Simulation summary

(POCl3)(Cl2) [P1] by r2SCAN+D4 → conventional cell volume (Z = 1) 203.1 Å³
KScTe2 [P6_3/mmc] by BEEF-vdW → conventional cell volume 270.6 Å³, number of formula units Z 2, volume per atom 33.82 Å³
Ti2VO4 [C2/c] by r2SCAN+U → conventional cell volume 315.3 Å³, number of atoms in the cell 28
ReMoSSe3 [P3m1] by PBE+D3(BJ) → conventional cell volume 111.6 Å³, number of formula units Z 1, volume per atom 18.61 Å³
Pt3Ge2 [Cmcm] by PBEsol → conventional cell volume 319.6 Å³, number of formula units Z 4
AgIn5S8 [F-43m] by PBE → conventional cell volume 1352 Å³, number of atoms in the cell 56
rock salt NaCl [Fm-3m] by r2SCAN+D3(BJ) → conventional cell volume 171.2 Å³, number of atoms in the cell 8
double perovskite Cs2NaInBr6 by r2SCAN → conventional cell volume (Z = 4) 1395 Å³
Sn4HfGe3N8 [Pm] by PET-OMat-S (machine-learned potential) → conventional cell volume (Z = 1) 241.8 Å³
Mg2Rh3Ga [Cmmm] by r2SCAN → conventional cell volume (Z = 2) 170.4 Å³
Zr2MoN [Immm] by PBEsol → conventional cell volume 130.0 Å³, number of atoms in the cell 8
LiYPtGe [F-43m] by PBEsol → conventional cell volume 268.5 Å³, number of atoms in the cell 16
Ca2AgAl7 [P4mm] by SG4 → conventional cell volume 202.8 Å³, number of formula units Z 1, volume per atom 20.28 Å³
Sn2Zn2Se3Te [Cm] by HSEsol → conventional cell volume 436.1 Å³, number of formula units Z 2, volume per atom 27.25 Å³
TaSe4 [P4/mcc] by r2SCAN → conventional cell volume 229.2 Å³, number of atoms in the cell 10
Li2EuGeS4 [I-42m] by LAK → conventional cell volume (16 atoms) 339.4 Å³